compound; space group; method; remark; result
GeSb2S4; I-4m2; AM05; -; "unit cell volume 315.4 Å³; number of formula units Z 2"
h-TiAl2; -; vdW-DF2; -; "unit cell volume 200.0 Å³; number of atoms in the cell 12"
Ca5 Ge1 Si2; I4/mcm, tetragonal; r2SCAN; -; unit cell volume (32 atoms) 864.0 Å³
Be3 Ca1 O4; P-62c, hexagonal; r2SCAN; -; "unit cell volume 155.8 Å³; number of atoms in the cell 16"
Mo3Pb; Pm-3n; N12; -; "unit cell volume 135.6 Å³; number of formula units Z 2"
Br4 Ca1 Sb2 Sn1; P21/m, monoclinic; r2SCAN+rVV10; -; "unit cell volume 541.0 Å³; number of formula units Z 2"
Pb5 S1 Se4; Immm, orthorhombic; SevenNet-l3i5 (machine-learned potential); -; "unit cell volume 589.5 Å³; number of formula units Z 2; volume per atom 29.47 Å³"
Al1 Ga3 Sb4; I-42m, tetragonal; r2SCAN; -; "unit cell volume 464.0 Å³; number of formula units Z 2; volume per atom 29.00 Å³"
Ni2 Ru1 Ta1; P4/mmm, tetragonal; PBE; -; "unit cell volume (Z = 1) 52.87 Å³; volume per atom 13.22 Å³"
barium tungstate (BaWO4); P21/m, monoclinic; HSE06; -; "unit cell volume (Z = 2) 182.4 Å³; volume per atom 15.20 Å³"
Ni2 Pt7; P-31m, trigonal; MEAM (force field); -; "unit cell volume (9 atoms) 128.1 Å³; volume per atom 14.24 Å³"
La1 Ni3 Pb2; P6/mmm, hexagonal; SevenNet-l3i5 (machine-learned potential); -; "unit cell volume 118.4 Å³; number of atoms in the cell 6"
C1 N1 Ru2 W2; Pm, monoclinic; r2SCAN; -; "unit cell volume 69.85 Å³; number of atoms in the cell 6"
Pt2 Ta1 Te8 Zr1; P2/m, monoclinic; AM05; doubtful: it relaxed to a cell whose proportions differ from the given one's by over 8%; "unit cell volume 332.5 Å³; number of formula units Z 1"
Ag8 Al3 Ga3; Pm, monoclinic; PBEsol; -; "unit cell volume 230.1 Å³; number of formula units Z 1"
Ta1 W1; Cmme, orthorhombic; PBE; -; unit cell volume (Z = 4) 136.7 Å³